(0 1 0) orthorhombic CdAlSbS surface [Pca21, no. 29] | DFT-r2SCAN | surface energy γ: 0.3 J/m2
(1 0 0) cubic Fe13Ge3 surface [Pm-3m, no. 221] | DFT-r2SCAN | surface energy γ: 1.9 J/m2
(1 1 0) tetragonal Ni4BeZn3 surface [P4/mmm, no. 123], nonmagnetic calculation | DFT-r2SCAN | surface energy γ: 2.0 J/m2
(3 1 0) tetragonal Mo3Sb5Te2 surface [I4/mmm, no. 139] | r2SCAN+rVV10 (remark: may be polar) | surface energy γ: 1.4 J/m2